We ran DFT-HSE06 on MnPb2Si2O7Cl (P4bm, no. 100) and found that its magnetic moment is 0.00 μB/formula unit.
We ran DFT-r2SCAN on LaSr2Si (Pnma, no. 62) and found that its magnetic moment is 0.00 μB/formula unit.
We ran DFT-HSE06 on MnCr2O4 (manganese chromite) (F-43m, no. 216) (remark: another spin order may be lower) and found that its magnetic moment is 6.00 μB/formula unit.
We ran r²SCAN+U on FeNa3B4O9 (P21/m, no. 11) and found that its magnetic moment is 0.00 μB/formula unit.
When Co2LuTlO6 (Pmc21, no. 26) is calculated with DFT-r2SCAN, the magnetic moment is 0.00 μB/formula unit.
When BiPbO2F (P4/nmm, no. 129) is calculated with r²SCAN+rVV10, the magnetic moment is 0.00 μB/formula unit.
We ran r²SCAN+U on spinel cobalt chromite (Fd-3m, no. 227) and found that its magnetic moment is 3.00 μB/formula unit.
When AlZr4N3 (P63/mmc) is calculated with r²SCAN+rVV10, the magnetic moment is 0.00 μB/formula unit.
We ran r²SCAN+rVV10 on Mn2NiP3O9F3 (P212121, no. 19) and found that its magnetic moment is 0.00 μB/formula unit.
When NaBa2ReO6 (Fm-3m) is calculated with r²SCAN+rVV10, the magnetic moment is 0.00 μB/formula unit.
When Ce3Rb3GeS8 (R-3m, no. 166) is calculated with r²SCAN+rVV10, the magnetic moment is 1.00 μB/formula unit.
We ran revPBE on FeMnNi2 (P4/mmm, no. 123) and found that its magnetic moment is 7.47 μB/formula unit.
We ran DFT-r2SCAN on Ti2LiCO2 (P-3m1, no. 164) and found that its magnetic moment is 0.00 μB/formula unit.
We ran DFT-r2SCAN on PbTlMgNa (F-43m, no. 216) and found that its magnetic moment is 0.00 μB/formula unit.
When NbTiC (Cmmm, no. 65) is calculated with DFT-r2SCAN, the magnetic moment is 0.00 μB/formula unit.
When AgPt3Fe2 (P4/mmm, no. 123) is calculated with DFT-r2SCAN, the magnetic moment is 7.49 μB/formula unit.
We ran DFT-r2SCAN on AlAu2Lu (Fm-3m, no. 225) and found that its magnetic moment is 0.00 μB/formula unit.
We ran DFT-PBE on RuAl2 (Fddd) and found that its magnetic moment is 0.00 μB/formula unit.
We ran DFT-r2SCAN on ZrHf2ThN4 (R-3m, no. 166) and found that its magnetic moment is 0.00 μB/formula unit.
We ran DFT-r2SCAN on Sn3Hf2Sc3 (Cmcm, no. 63) and found that its magnetic moment is 0.00 μB/formula unit.
When NbTmSi (P4/nmm, no. 129) is calculated with DFT-r2SCAN (remark: 4f moments left out), the magnetic moment is 0.64 μB/formula unit.
We ran DFT-r2SCAN on PtSrSe2 (P21/c, no. 14) and found that its magnetic moment is 0.00 μB/formula unit.
When Ba2MgIrO6 (Fm-3m) is calculated with LAK (remark: other calculations of this phase find no net moment), the magnetic moment is 2.99 μB/formula unit.
We ran DFT-r2SCAN on LiCa2Pd3 (R-3m) and found that its magnetic moment is 0.00 μB/formula unit.